{"formula": "Ag2I4BrCl", "sg": "Pm", "xc": "r2SCAN", "m_h* (harmonic average over directions) [m0]": 1.349}
{"formula": "monoclinic Cu₂SiS₃", "sg": "Cc, #9", "case": "under biaxial strain of -1.5% in the (001) plane", "xc": "r2SCAN", "m_h* (harmonic average over directions) [m0]": 0.676, "strain energy [meV per atom]": 4.480, "half-trace of the in-plane stress tensor (compression negative) [GPa]": -2.791}
{"formula": "LaSeO₃H", "sg": "P2₁/m, #11", "xc": "PBEsol", "m_h* (harmonic average over directions) [m0]": 0.898}
{"formula": "W₂MoSe₆", "sg": "P6̄m2, #187", "case": "under biaxial strain of -0.75% in the (0001) plane", "xc": "r2SCAN+D3(BJ)", "m_h* (harmonic average over directions) [m0]": 0.957, "strain energy [meV per atom]": 1.827, "half-trace of the in-plane stress tensor (compression negative) [GPa]": -1.774}